Computed values

GdB₃C₃ [R3m] by DFT-PBEsol (remark: another spin order may be lower) => net moment 7.0 μB per formula unit
Ta₄CoAs [I422] by DFT-r2SCAN => magnetic moment 0.00 μB per formula unit
Lu₂CrAlO₆ [P4/mmm] by r²SCAN+rVV10 (remark: not the ground state) => net moment 3.0 μB/formula unit
full-Heusler Co₂FeSi by DFT-r2SCAN => total magnetic moment per formula unit 5.99 μB
Na₅Mn₆Pd₁₂O₃₆ [Cm] by r²SCAN+U (remark: the magnetic order is undecided) => total spin moment 7.00 μB/formula unit
CsMnOSe [P4/nmm] by DFT-HSE06 (remark: not the ground state) => magnetic moment 4.0 μB per formula unit
YV₂O₆ [C2/m] by DFT-PBEsol (remark: another spin order may be lower) => total spin moment 1.00 μB/formula unit
U₂OsB₆ [Pbam] by DFT-r2SCAN => magnetic moment 0.00 μB/formula unit
NiAlAtO₆ [P4₂nm] by r²SCAN+U => magnetic moment 0.00 μB/formula unit
ScMg₃TiSb₄ [Cmc2₁] by r²SCAN+rVV10 => net moment 0.00 μB per formula unit
TlBiMn₂O₆ [R3] by r²SCAN+U => total magnetic moment 8.0 μB/formula unit
BaIr₄B₄ [P4₂/n] by DFT-PBE => total magnetic moment 0.00 μB/formula unit
Ga₂SiO₅ [Pnnm] by DFT-r2SCAN => total spin moment per formula unit 0.00 μB
CoAsTe [P2₁/c] by DFT-r2SCAN => total magnetic moment 0.00 μB/formula unit
SrAu2F8 [I422] by DFT-r2SCAN => total spin moment per formula unit 0.00 μB
FeRu [Fd3̄m] by DFT-PBEsol (remark: not the ground state) => total magnetic moment per formula unit 1.53 μB